First-principles data

Compound & Symmetry & Functional & Result \\
\hline
SnTaWO7 & P21/m & r2SCAN & unit cell volume 261.4 Å³; number of atoms in the cell 20; volume per atom 13.07 Å³ \\
monoclinic Si6TaTiW & P2 & r2SCAN & unit cell volume 125.1 Å³; number of atoms in the cell 9; volume per atom 13.90 Å³ \\
tetragonal NbSbTi & I4/mmm & PET-OMat-S (machine-learned potential) & unit cell volume (Z = 4) 237.6 Å³ \\
Mn2NbAl & Fm-3m & r2SCAN & unit cell volume 240.6 Å³; number of atoms in the cell 16 \\